{"formula": "Sc3AlB4", "sg": "Pmmm", "xc": "r2SCAN", "scandium 3d occupation number per atom": 1.9, "occupied Sc 3d band centre relative to EF [eV]": -2.25, "aluminum 3p occupation number per atom": 2.3, "occupied Al 3p band centre relative to EF [eV]": -2.58, "boron 2p occupation number per atom": 2.6, "occupied B 2p band centre relative to EF [eV]": -3.52}
{"formula": "Ba3SrTa2O9", "sg": "P-3m1", "case": "electrons", "xc": "r²SCAN + SOC", "largest ratio of power factor to scattering time at 300 K [×10¹⁰ W/(m K² s)]": 21, "largest ratio of power factor to scattering time at 600 K [×10¹⁰ W/(m K² s)]": 49, "largest ratio of power factor to scattering time at 900 K [×10¹⁰ W/(m K² s)]": 68}